First-principles data

crystal; space group; method; atomisation energy per atom calculated with diffusion QMC [eV atom⁻¹]
Ba2Ca2P2O; I4/mmm; diffusion Monte Carlo on cohesion (with LDA's fixed nodes); 4.33
Sc3SbS6; R3; diffusion Monte Carlo on cohesion (with LDA's fixed nodes); 4.76